r2SCAN gives CaPd4Pt2 (I4/mmm) a distance to the convex hull of 55 meV/atom, an E$_{coh}$ per atom of 4.66 eV atom⁻¹, an electronic density of states at the Fermi level N(E$_F$) of 0.96 per eV per atom, an unenhanced Sommerfeld coefficient γ of 15.89 mJ/(mol K²), a theoretical density of 12 g cm⁻³ and a ΔH$_f$ (incl. SOC) of -0.394 eV atom⁻¹. r2SCAN predicts that Ti$_4$SiN$_2$S (P$\bar{6}$m2, no. 187) has a distance to the convex hull of 78 meV/atom, an E$_{coh}$ per atom of 6.00 eV atom⁻¹, an electronic density of states at the Fermi level N(E$_F$) of 0.56 per eV per atom, an unenhanced Sommerfeld coefficient γ of 10.48 mJ/(mol K²) and a theoretical density of 4.73 g cm⁻³. r2SCAN predicts that Ca$_5$AuZn$_2$ (I4/mcm, no. 140) has a distance to the convex hull of 14 meV/atom, an E$_{coh}$ per atom of 2.46 eV atom⁻¹, an electronic density of states at the Fermi level N(E$_F$) of 0.81 per eV per atom, an unenhanced Sommerfeld coefficient γ of 15.20 mJ/(mol K²), a theoretical density of 3.85 g cm⁻³ and a ΔH$_f$ (incl. SOC) of -0.367 eV atom⁻¹. r2SCAN predicts that MgFeSn4 (I4/mcm) has a distance to the convex hull of 141 meV/atom, an E$_{coh}$ per atom of 3.16 eV atom⁻¹, an electronic density of states at the Fermi level N(E$_F$) of 0.26 per eV per atom, an unenhanced Sommerfeld coefficient γ of 3.60 mJ/(mol K²), a theoretical density of 6.94 g cm⁻³ and a ΔH$_f$ (incl. SOC) of 0.078 eV atom⁻¹.